Simulation summary

At the r²SCAN level, ZnCd2MgO4 [Imma] (300 K) shows an a-axis phonon thermal conductivity κ_ph of 5.3 W/m-K, a lattice contribution to the b-axis thermal conductivity of 5.0 W/m-K and a lattice part of the thermal conductivity along c of 4.7 W/m-K.
According to r²SCAN, Zn2Si2SbAs3 [C2] (600 K) has an a-axis phonon thermal conductivity κ_ph of 7.4 W/m-K, a lattice contribution to the b-axis thermal conductivity of 7.1 W/m-K and a lattice part of the thermal conductivity along c of 7.8 W/m-K.
At the r2SCAN+U level, PtFeMg2O6 [R3] (600 K) shows a κ_L of 4.2 W/m-K, a lattice thermal conductivity without isotope scattering of 4.2 W/m-K, a lattice contribution to the thermal conductivity with 100 nm grains of 3.1 W/m-K, a lattice thermal diffusivity (D_lat) of 1.1 mm²/s, a constant-volume heat capacity of 3.67 MJ/(m³ K) and a mode-heat-capacity-weighted average anharmonic linewidth as a percentage of frequency of 3.6.
At the r²SCAN level, Lu2SrO4 [Pnma] (600 K) shows an a-axis phonon thermal conductivity κ_ph of 2.2 W/m-K, a lattice contribution to the b-axis thermal conductivity of 4.8 W/m-K and a lattice part of the thermal conductivity along c of 2.1 W/m-K.
At the r2SCAN+rVV10 level, Y4GeTe4 [C2/m] (600 K) shows a κ_L of 2.3 W/m-K, a lattice thermal conductivity without isotope scattering of 2.3 W/m-K, a lattice contribution to the thermal conductivity with 100 nm grains of 1.6 W/m-K, a lattice thermal diffusivity (D_lat) of 1.7 mm²/s, a constant-volume heat capacity of 1.32 MJ/(m³ K) and a mode-heat-capacity-weighted average anharmonic linewidth as a percentage of frequency of 1.7.
At the r2SCAN+rVV10 level, AlSiSe [R-3m] (600 K) shows a κ_L of 13 W/m-K, a lattice thermal conductivity without isotope scattering of 13 W/m-K, a lattice contribution to the thermal conductivity with 100 nm grains of 7.1 W/m-K, a lattice thermal diffusivity (D_lat) of 7.4 mm²/s, a constant-volume heat capacity of 1.70 MJ/(m³ K) and a mode-heat-capacity-weighted average anharmonic linewidth as a percentage of frequency of 1.1.
According to r2SCAN+U, 1:2 ordered perovskite Nb2NiBa3O9 (300 K) has a κ_L of 5.2 W/m-K, a lattice thermal conductivity without isotope scattering of 5.2 W/m-K, a lattice contribution to the thermal conductivity with 100 nm grains of 3.6 W/m-K, a lattice thermal diffusivity (D_lat) of 2.1 mm²/s, a constant-volume heat capacity of 2.48 MJ/(m³ K) and a mode-heat-capacity-weighted average anharmonic linewidth as a percentage of frequency of 2.0.
According to r²SCAN, Cd3O2S [Cc] (300 K) has an a-axis phonon thermal conductivity κ_ph of 4.0 W/m-K, a lattice contribution to the b-axis thermal conductivity of 3.5 W/m-K and a lattice part of the thermal conductivity along c of 4.1 W/m-K.